Simulation summary

When electrons as charge carriers in ZnBe3Se4 [P-43m, #215] is calculated with r²SCAN + SOC, the max. power factor/τ (T = 300 K) is 9.7 ×10¹⁰ W/(m K² s), the max. power factor/τ (T = 600 K) is 26 ×10¹⁰ W/(m K² s) and the max. power factor/τ (T = 900 K) is 48 ×10¹⁰ W/(m K² s).
When p-type carriers in AlAsO3 [R-3, #148] is calculated with HSE06 + SOC, the max. power factor/τ (T = 300 K) is 4.0 ×10¹⁰ W/(m K² s), the max. power factor/τ (T = 600 K) is 10 ×10¹⁰ W/(m K² s) and the max. power factor/τ (T = 900 K) is 17 ×10¹⁰ W/(m K² s).
We ran r²SCAN + SOC on electrons as charge carriers in ordered Ga1.5Al0.5O3 [R-3, #148] and found that its max. power factor/τ (T = 300 K) is 2.2 ×10¹⁰ W/(m K² s), its max. power factor/τ (T = 600 K) is 6.2 ×10¹⁰ W/(m K² s) and its max. power factor/τ (T = 900 K) is 11 ×10¹⁰ W/(m K² s).
When p-type carriers in Bi2(SeO3)3 [P2_1/c, #14] is calculated with r²SCAN + SOC (remark: The holes are so heavy that they may hop rather than move in bands, which the calculation assumes), the max. power factor/τ (T = 300 K) is 3.0 ×10¹⁰ W/(m K² s), the max. power factor/τ (T = 600 K) is 3.4 ×10¹⁰ W/(m K² s) and the max. power factor/τ (T = 900 K) is 4.3 ×10¹⁰ W/(m K² s).
We ran HSE06 + SOC on electrons as charge carriers in orthorhombic-I ZrO2 [Pbca, #61] and found that its max. power factor/τ (T = 300 K) is 6.9 ×10¹⁰ W/(m K² s).
When holes in Pr2NCl3 [Ibam] is calculated with HSE06, the max. power factor/τ (T = 300 K) is 18 ×10¹⁰ W/(m K² s), the max. power factor/τ (T = 600 K) is 26 ×10¹⁰ W/(m K² s) and the max. power factor/τ (T = 900 K) is 28 ×10¹⁰ W/(m K² s).
We ran r²SCAN + SOC on electrons as charge carriers in Er2O2Se [P-3m1, #164] and found that its largest ratio of power factor to scattering time at 300 K with a thermopower of at least 100 μV/K in magnitude is 7.6 ×10¹⁰ W/(m K² s).
When p-type carriers in Ag2SnTe3 [Cmc2_1, #36] is calculated with HSE06 + SOC, the max. power factor/τ (T = 300 K) is 4.1 ×10¹⁰ W/(m K² s), the max. power factor/τ (T = 600 K) is 13 ×10¹⁰ W/(m K² s) and the max. power factor/τ (T = 900 K) is 22 ×10¹⁰ W/(m K² s).
When electrons as charge carriers in Ca5Nb4O15 [P-3m1, #164] is calculated with r²SCAN + SOC, the max. power factor/τ (T = 300 K) is 20 ×10¹⁰ W/(m K² s), the max. power factor/τ (T = 600 K) is 43 ×10¹⁰ W/(m K² s) and the max. power factor/τ (T = 900 K) is 56 ×10¹⁰ W/(m K² s).
When electrons as charge carriers in InSiS3 [C2/m, #12] is calculated with r²SCAN + SOC, the largest ratio of power factor to scattering time at 300 K with a thermopower of at least 100 μV/K in magnitude is 8.8 ×10¹⁰ W/(m K² s).
We ran r²SCAN + SOC on p-type carriers in pseudowollastonite-type SrGeO3 [C2/c, #15] and found that its max. power factor/τ (T = 300 K) is 9.0 ×10¹⁰ W/(m K² s).
We ran r²SCAN + SOC on p-type carriers in ordered Hf0.5Ti0.5O2 [I-4m2, #119] and found that its max. power factor/τ (T = 300 K) is 10 ×10¹⁰ W/(m K² s), its max. power factor/τ (T = 600 K) is 26 ×10¹⁰ W/(m K² s) and its max. power factor/τ (T = 900 K) is 42 ×10¹⁰ W/(m K² s).
We ran HSE06 + SOC on p-type carriers in cubic CdO2 and found that its max. power factor/τ (T = 300 K) is 18 ×10¹⁰ W/(m K² s), its max. power factor/τ (T = 600 K) is 60 ×10¹⁰ W/(m K² s) and its max. power factor/τ (T = 900 K) is 99 ×10¹⁰ W/(m K² s).
We ran HSE06 + SOC on p-type carriers in LaPdScTe3 [P2_1/m, #11] and found that its max. power factor/τ (T = 300 K) is 1.7 ×10¹⁰ W/(m K² s), its max. power factor/τ (T = 600 K) is 4.6 ×10¹⁰ W/(m K² s) and its max. power factor/τ (T = 900 K) is 6.0 ×10¹⁰ W/(m K² s).
When electrons in PtGeSeS2 [C2/m] is calculated with r²SCAN + SOC, the largest ratio of power factor to scattering time at 300 K with a thermopower of at least 100 μV/K in magnitude is 2.6 ×10¹⁰ W/(m K² s) and the largest ratio of power factor to scattering time at 600 K with a thermopower of at least 100 μV/K in magnitude is 8.1 ×10¹⁰ W/(m K² s).
We ran r²SCAN + SOC on electrons as charge carriers in SrSnOTe [Pnma, #62] and found that its max. power factor/τ (T = 300 K) is 15 ×10¹⁰ W/(m K² s), its max. power factor/τ (T = 600 K) is 44 ×10¹⁰ W/(m K² s) and its max. power factor/τ (T = 900 K) is 70 ×10¹⁰ W/(m K² s).